Calculated properties

Q: What does r2SCAN+rVV10 give for C15H9BrCl2O (P-1)?
A: The elastic stiffness constant C44 is 5.0 GPa, the elastic stiffness constant C55 is 4.3 GPa, the elastic stiffness constant C66 is 5.9 GPa, the elastic stiffness constant C14 is 1.1 GPa, the elastic stiffness constant C15 is 0.5 GPa and the elastic stiffness constant C16 is -0.5 GPa.

Q: What does r2SCAN give for Y5As4S (I4/m)?
A: The elastic stiffness constant C16 is 18.4 GPa.

Task: estimate the r2SCAN result for MgBiF6 (R-3).
Answer: elastic stiffness constant C11 44.5 GPa, elastic stiffness constant C12 -7.1 GPa, elastic stiffness constant C13 21.8 GPa, elastic stiffness constant C33 70.7 GPa, elastic stiffness constant C44 40.7 GPa and elastic stiffness constant C14 -18.4 GPa

Q: What does r2SCAN give for NbScSi2 (P2/c)?
A: The elastic stiffness constant C11 is 330 GPa, the elastic stiffness constant C12 is 26.2 GPa, the elastic stiffness constant C13 is 77.6 GPa, the elastic stiffness constant C22 is 322 GPa, the elastic stiffness constant C23 is 73.8 GPa and the elastic stiffness constant C33 is 333 GPa.

Task: estimate the r2SCAN result for IrV2Ti (P42/mmc).
Answer: elastic stiffness constant C11 420 GPa, elastic stiffness constant C12 156 GPa, elastic stiffness constant C13 137 GPa, elastic stiffness constant C44 94.1 GPa and elastic stiffness constant C66 87.0 GPa

Task: estimate the r2SCAN and HSE06 result for CuBaTe2O7 (Ama2).
Answer: elastic stiffness constant C44 27.8 GPa, elastic stiffness constant C55 65.4 GPa and elastic stiffness constant C66 33.3 GPa

Q: What does r2SCAN+U give for ScNiAgF6 (P-31c)?
A: The elastic stiffness constant C11 is 107 GPa, the elastic stiffness constant C12 is 66.0 GPa, the elastic stiffness constant C13 is 40.5 GPa, the elastic stiffness constant C33 is 44.4 GPa, the elastic stiffness constant C44 is 14.2 GPa and the elastic stiffness constant C15 is 5.0 GPa.

Task: estimate the r2SCAN result for Cr4LaSe8 (R-3m).
Answer: elastic stiffness constant C11 97.8 GPa, elastic stiffness constant C12 39.6 GPa, elastic stiffness constant C13 28.5 GPa, elastic stiffness constant C33 61.9 GPa, elastic stiffness constant C44 22.3 GPa and elastic stiffness constant C14 -10.0 GPa

Task: estimate the r2SCAN+rVV10 result for C3H19NNa2O12P2 (P-1).
Answer: elastic stiffness constant C44 17.3 GPa, elastic stiffness constant C55 12.1 GPa, elastic stiffness constant C66 16.6 GPa, elastic stiffness constant C14 0.8 GPa, elastic stiffness constant C15 0.1 GPa and elastic stiffness constant C16 0.0 GPa

Task: estimate the r2SCAN+rVV10 result for BaIn3Bi2 (C2/m).
Answer: elastic stiffness constant C11 52.8 GPa, elastic stiffness constant C12 16.2 GPa, elastic stiffness constant C13 23.1 GPa, elastic stiffness constant C22 61.8 GPa, elastic stiffness constant C23 24.3 GPa and elastic stiffness constant C33 47.4 GPa

Q: What does r2SCAN give for Al2Pt8Sb (C2/m)?
A: The elastic stiffness constant C46 is -15.3 GPa.

Task: estimate the r2SCAN result for Zn3Se2S (Cc).
Answer: elastic stiffness constant C11 120 GPa, elastic stiffness constant C12 48.1 GPa, elastic stiffness constant C13 39.7 GPa, elastic stiffness constant C22 120 GPa, elastic stiffness constant C23 39.9 GPa and elastic stiffness constant C33 128 GPa

Q: What does r2SCAN give for NiMgBN (P4/nmm)?
A: The elastic stiffness constant C11 is 243 GPa, the elastic stiffness constant C12 is 125 GPa, the elastic stiffness constant C13 is 117 GPa, the elastic stiffness constant C33 is 327 GPa, the elastic stiffness constant C44 is 95.2 GPa and the elastic stiffness constant C66 is 123 GPa.

Task: estimate the r2SCAN result for Cu2(CH4N2S)(CN)2 (P21).
Answer: elastic stiffness constant C11 23.7 GPa, elastic stiffness constant C12 10.8 GPa, elastic stiffness constant C13 13.8 GPa, elastic stiffness constant C22 45.6 GPa, elastic stiffness constant C23 26.9 GPa and elastic stiffness constant C33 44.7 GPa

Q: What does r2SCAN give for InSc2Se (P63/mmc)?
A: The elastic stiffness constant C11 is 114 GPa, the elastic stiffness constant C12 is 40.5 GPa, the elastic stiffness constant C13 is 60.1 GPa, the elastic stiffness constant C33 is 125 GPa and the elastic stiffness constant C44 is 61.7 GPa.

Task: estimate the r2SCAN result for Al8CoLa2 (P4/mmm).
Answer: elastic stiffness constant C11 168 GPa, elastic stiffness constant C12 38.4 GPa, elastic stiffness constant C13 32.2 GPa, elastic stiffness constant C33 170 GPa, elastic stiffness constant C44 58.0 GPa and elastic stiffness constant C66 64.4 GPa

Q: What does r2SCAN give for GaSr2GeN (P21/m)?
A: The elastic stiffness constant C46 is 4.0 GPa.

Q: What does r2SCAN give for Bi2GaAu3 (Imm2)?
A: The elastic stiffness constant C11 is 92.1 GPa, the elastic stiffness constant C12 is 80.3 GPa, the elastic stiffness constant C13 is 76.2 GPa, the elastic stiffness constant C22 is 112 GPa, the elastic stiffness constant C23 is 64.4 GPa and the elastic stiffness constant C33 is 95.1 GPa.

Task: estimate the r2SCAN result for BiPd2Ca (Fm-3m).
Answer: elastic stiffness constant C11 104 GPa, elastic stiffness constant C12 74.9 GPa and elastic stiffness constant C44 32.0 GPa

Q: What does r2SCAN+rVV10 give for SrP2S6 (C2/c) (remark: elastically unstable)?
A: The elastic stiffness constant C11 is 49.9 GPa, the elastic stiffness constant C12 is 17.4 GPa, the elastic stiffness constant C13 is 5.1 GPa, the elastic stiffness constant C22 is 43.5 GPa, the elastic stiffness constant C23 is 28.5 GPa and the elastic stiffness constant C33 is 66.8 GPa.

Task: estimate the r2SCAN result for KCd(NO2)3 (R3).
Answer: elastic stiffness constant C11 51.5 GPa, elastic stiffness constant C12 27.3 GPa, elastic stiffness constant C13 28.8 GPa, elastic stiffness constant C33 45.3 GPa, elastic stiffness constant C44 20.2 GPa and elastic stiffness constant C14 7.5 GPa

Task: estimate the r2SCAN+U result for MnCaO2 (Pmmn).
Answer: elastic stiffness constant C44 72.7 GPa, elastic stiffness constant C55 45.0 GPa and elastic stiffness constant C66 77.0 GPa

Q: What does r2SCAN give for CuSc3Si3 (C2/m)?
A: The elastic stiffness constant C46 is 4.8 GPa.

Q: What does r2SCAN give for PtCa3N (Pnma)?
A: The elastic stiffness constant C11 is 94.3 GPa, the elastic stiffness constant C12 is 38.4 GPa, the elastic stiffness constant C13 is 51.3 GPa, the elastic stiffness constant C22 is 120 GPa, the elastic stiffness constant C23 is 43.1 GPa and the elastic stiffness constant C33 is 105 GPa.